## HfRe$_{2}$ in P6$_{3}$/mmc
r²SCAN results
number of electrons in occupied 5d states per Hf atom: 3.0
mean energy of the filled hafnium 5d states measured from the Fermi level: -2.70 eV
number of electrons in occupied 5d states per Re atom: 5.9
mean energy of the filled rhenium 5d states measured from the Fermi level: -3.29 eV

## Sr$_{2}$Ni$_{3}$IrGe$_{4}$ in P$\bar{4}$m2
r²SCAN results
number of electrons in occupied 4p states per Ge atom: 3.1
mean energy of the filled germanium 4p states measured from the Fermi level: -3.29 eV

## K$_{3}$Bi(PO$_{4}$)$_{2}$ in P2$_{1}$/m
r²SCAN results
number of electrons in occupied 3p states per P atom: 1.1
VBM-referenced center of mass of the occupied P 3p partial DOS: -4.64 eV
number of electrons in occupied 2p states per O atom: 5.1
VBM-referenced center of mass of the occupied O 2p partial DOS: -2.39 eV

## Cs$_{2}$Rb$_{3}$Br$_{3}$F$_{2}$ in I4/mmm
r²SCAN+rVV10 results
number of electrons in occupied 5p states per Cs atom: 5.9
VBM-referenced center of mass of the occupied Cs 5p partial DOS: -5.91 eV
number of electrons in occupied 4p states per Rb atom: 6.0
VBM-referenced center of mass of the occupied Rb 4p partial DOS: -8.85 eV
number of electrons in occupied 4p states per Br atom: 5.8
VBM-referenced center of mass of the occupied Br 4p partial DOS: -0.30 eV